Simulation summary

Task: estimate the HSEsol result for Zn2Tm (Imma, #74) (remark: doubtful).
Answer: volume of the conventional unit cell 227.5 Å³ and number of formula units Z 4

Task: estimate the SevenNet-l3i5 (machine-learned potential) result for NiSrGe2 (Cmcm, #63).
Answer: volume of the conventional unit cell (16 atoms) 324.0 Å³ and volume per atom 20.25 Å³

Task: estimate the r2SCAN+rVV10 result for Sr4Mg3Ag (P4/mmm).
Answer: volume of the conventional unit cell (8 atoms) 274.5 Å³

Q: What does r2SCAN+U give for FeNiHTeO6 (P21, #4)?
A: The volume of the conventional unit cell is 197.8 Å³, the number of formula units Z is 2 and the volume per atom is 9.890 Å³.

Task: estimate the PBE result for Na2S (P63/mmc, #194).
Answer: volume of the conventional unit cell 124.7 Å³ and number of atoms in the cell 6

Task: estimate the r2SCAN+D3(BJ)-ATM result for Al3Ca2 (Immm, #71).
Answer: volume of the conventional unit cell (10 atoms) 241.3 Å³ and volume per atom 24.13 Å³

Task: estimate the GFN1-xTB (tight binding) result for In5P2As2Sb (R3m, #160).
Answer: volume of the conventional unit cell (hexagonal axes) 855.9 Å³ and number of formula units Z 3

Q: What does PBE give for Co (I-43m, #217)?
A: The volume of the conventional unit cell (58 atoms) is 643.5 Å³.

Task: estimate the PET-OMAD-S (machine-learned potential) result for Ga3CuSb2Te2 (P-4m2, #115).
Answer: volume of the conventional unit cell 221.9 Å³ and number of formula units Z 1

Q: What does PBEsol give for Ni2PdAl (P4/mmm)?
A: The volume of the conventional unit cell is 48.29 Å³ and the number of formula units Z is 1.

Q: What does r²SCAN give for PbRu2Ce2 (Cmmm, #65)?
A: The volume of the conventional unit cell (Z = 2) is 224.7 Å³ and the volume per atom is 22.47 Å³.

Task: estimate the rVV10 result for ThSe2Cl2 (C2/m, #12).
Answer: volume of the conventional unit cell (20 atoms) 592.1 Å³

Q: What does PBE+D3(BJ) give for TiSn2S3Se3 (P3m1, #156)?
A: The volume of the conventional unit cell is 202.9 Å³ and the number of formula units Z is 1.

Task: estimate the r²SCAN result for Zr4Li3F19 (P-1, #2).
Answer: volume of the conventional unit cell 686.9 Å³ and number of formula units Z 2

Task: estimate the PBE result for AlGaAs2 (Pmn21, #31).
Answer: volume of the conventional unit cell 190.2 Å³ and number of formula units Z 2

Q: What does PET-MAD-S 1.6 (machine-learned potential) give for NbAs2 (C2/m)?
A: The volume of the conventional unit cell (12 atoms) is 220.4 Å³.